Calculated properties

When Ag2GaS4Zn [I-4, no. 82] is calculated with r2SCAN meta-GGA, the worst-axis ρ_0λ is 35.7 ×10⁻¹⁶ Ω m².
We ran r2SCAN meta-GGA on InSr2Zn3 [Fmmm, no. 69] and found that its worst-axis ρ_0λ is 22.4 ×10⁻¹⁶ Ω m².
When HfTaCo [Ima2] is calculated with r2SCAN meta-GGA, the worst-axis ρ_0λ is 21.8 ×10⁻¹⁶ Ω m².
When AgAl3Y3 [C2/m, no. 12] is calculated with r2SCAN meta-GGA, the worst-axis ρ_0λ is 48.0 ×10⁻¹⁶ Ω m² and the degree of transport spin polarisation is 10 %.
We ran r2SCAN meta-GGA on BaPdPtAs2 [I4/mmm] and found that its worst-axis ρ_0λ is 66.2 ×10⁻¹⁶ Ω m².
We ran r2SCAN meta-GGA on Y2Ir4ZnGe3 [P-4m2] and found that its worst-axis ρ_0λ is 18.2 ×10⁻¹⁶ Ω m².
We ran r2SCAN meta-GGA on TiV7 [R-3m, no. 166] and found that its worst-axis ρ_0λ is 6.78 ×10⁻¹⁶ Ω m².
We ran r2SCAN meta-GGA on Mg5Rh6Sb [Immm] and found that its worst-axis ρ_0λ is 15.8 ×10⁻¹⁶ Ω m².
We ran r2SCAN meta-GGA on Ru12Si7Y2 [P-6, no. 174] and found that its worst-axis ρ_0λ is 44.0 ×10⁻¹⁶ Ω m².
We ran r2SCAN meta-GGA on Ga6Ni4Y [P-6m2, no. 187] and found that its worst-axis ρ_0λ is 17.4 ×10⁻¹⁶ Ω m².
We ran r2SCAN meta-GGA on Al4Ga2Sr3 [C2/m, no. 12] and found that its worst-axis ρ_0λ is 53.2 ×10⁻¹⁶ Ω m².
We ran r²SCAN+rVV10 on I2IrLa4Pt [P2/m, no. 10] and found that its worst-axis ρ_0λ is 103 ×10⁻¹⁶ Ω m².
We ran r2SCAN meta-GGA on Co2CuPd6 [P-6m2, no. 187] and found that its worst-axis ρ_0λ is 42.5 ×10⁻¹⁶ Ω m².
We ran r2SCAN meta-GGA on Ag5Au6Sb [Immm, no. 71] and found that its worst-axis ρ_0λ is 17.6 ×10⁻¹⁶ Ω m².
We ran r2SCAN meta-GGA on Cu3NiSi4Zr2 [P-4m2, no. 115] and found that its worst-axis ρ_0λ is 17.7 ×10⁻¹⁶ Ω m².
We ran r2SCAN meta-GGA on IrMg6Rh2 [P-3m1, no. 164] and found that its worst-axis ρ_0λ is 20.2 ×10⁻¹⁶ Ω m².
We ran r2SCAN meta-GGA on Ga2LaPtRu [P4/nmm, no. 129] and found that its worst-axis ρ_0λ is 21.1 ×10⁻¹⁶ Ω m².
When LaNi10Y [Pmmm, no. 47] is calculated with r2SCAN meta-GGA, the worst-axis ρ_0λ is 14.7 ×10⁻¹⁶ Ω m² and the degree of transport spin polarisation is 9 %.
When CuO4Ru [Pnc2, no. 30] is calculated with r²SCAN+U, the worst-axis ρ_0λ is 146 ×10⁻¹⁶ Ω m².
When FeNi3Zn [C2/m] is calculated with r2SCAN meta-GGA, the worst-axis ρ_0λ is 12.4 ×10⁻¹⁶ Ω m² and the degree of transport spin polarisation is 75 %.
We ran r2SCAN meta-GGA on ScZnZr2 [P4mm, no. 99] and found that its worst-axis ρ_0λ is 38.3 ×10⁻¹⁶ Ω m² and its degree of transport spin polarisation is 18 %.
We ran r2SCAN meta-GGA on GeLi [I41/a, no. 88] and found that its worst-axis ρ_0λ is 178 ×10⁻¹⁶ Ω m².
We ran r2SCAN meta-GGA on Ag4F2S [P2/m, no. 10] and found that its worst-axis ρ_0λ is 404 ×10⁻¹⁶ Ω m².
When Sr3Cu2Ga4 [C2/m] is calculated with r2SCAN meta-GGA, the worst-axis ρ_0λ is 58.8 ×10⁻¹⁶ Ω m².